Calculated properties

DFT (r2SCAN) run on MgWN2 (space group P63/mmc), temperature: 300 finished: phonon mean free path at 50% cumulative lattice thermal conductivity at 300 K (BTE, r2SCAN) = 122.3 nm